In<sub>5</sub>La<sub>3</sub>S<sub>12</sub> (Ia-3d, No. 230)
functional: r²SCAN+rVV10
elastic constant (C11): 97.2 GPa
elastic constant (C12): 57.3 GPa
elastic constant (C44): 29.3 GPa

fcc Al(100)/tetragonal MgAs<sub>4</sub>(101)
functional: r²SCAN+rVV10 with HSE06 band edges
remark: this method failed a lab check: a barrier's change between two metals on one substrate
electron barrier: 0.587 eV
hole barrier: 0.816 eV

CuLaBaSe<sub>2</sub>S (Cmcm, No. 63)
functional: r²SCAN+rVV10
nearest neighbours (Cu–Se): 2.46 Å
nearest neighbours (Cu–S): 2.48 Å
nearest neighbours (La–S): 2.84 Å
nearest neighbours (Ba–S): 3.18 Å

ordered Ta<sub>0.5</sub>Nb<sub>0.5</sub>VCr (P-4m2, No. 115), (2+2) SL
functional: OFR2
volume: 14.1 Å³/atom

V<sub>2</sub>Nb<sub>3</sub>N<sub>6</sub> (P6<sub>3</sub>/mcm, No. 193), double counting: fixed, bands: r2scan, kelvin: 600
functional: r²SCAN+DMFT at 600 K with a fixed double counting, paramagnetic
paramagnet's gap by DMFT: 0.0 eV
mass enhancement by DMFT: 1.37
paramagnet's largest lasting local moment along one axis by DMFT: 0.33 μB
largest instantaneous local moment along one axis by DMFT: 1.70 μB

C2/c Rb2PaF7(001) on P2/c GdTaO4(11-1)
functional: r²SCAN+rVV10
work of separation: 0.98 J/m²
shortest distance across: 2.05 Å
interface dipole: -1.00 eV

SbInO<sub>3</sub> (Pnma, No. 62)
functional: DSH
calculated band gap: 3.29 eV

AlAu<sub>4</sub>Cu (Cmmm, No. 65)
functional: r²SCAN
unscreened plasma energy of free electrons: 7.62 eV
least unscreened plasma energy over polarisations: 7.14 eV
plasmonic quality −ε1/ε2 at 633 nm: 2.5
sunlight absorbed by an opaque piece: 19 %
daylight through a 10 nm film: 40 %
width of hyperbolic range: 0.00 eV